r2SCAN+rVV10 predicts that orthorhombic Ir2Mn in Cmmm has a magnetic moment of 0.91 μ_B/atom.
r2SCAN predicts that rhombohedral Ni9Ti2Zr in R3m has a mean Zr Bader volume of 11.7 Å3, a mean Ti Bader volume of 9.1 Å3 and a mean Ni Bader volume of 12.5 Å3.
rVV10 gives monoclinic C6H8Cl2N2Ni in P2/c a lowest ω_opt(Γ) (< 0 if imaginary) of 33.53 cm^-1.
r2SCAN predicts that HfB2 on 3C-SiC(110) has an energy per unit interface area of 3.07 J m⁻².
r2SCAN predicts that Cd2Si2PSbAs2 in C2 (+1% uniaxial strain along [010]) has a lowest ω_opt(Γ) (< 0 if imaginary) of 50.01 cm^-1.
r2SCAN+rVV10 gives monoclinic Au2P2Se6 in C2/m an intensity reflection coefficient at 450 nm of 27 %, an intensity reflection coefficient at 550 nm of 30 %, an intensity reflection coefficient at 633 nm of 26 % and an intensity reflection coefficient at 650 nm of 26 %.
r2SCAN gives the Mössbauer signal from 119Sn nuclei in orthorhombic Sn3Co2Mn in Cmmm a mean IS (vs. CaSnO3 or SnO2) of 1.83 mm/s.
r2SCAN predicts that a randomly substituted solid solution of BP0.754As0.246 in F-43m has a ΔHf of -0.38 eV/atom.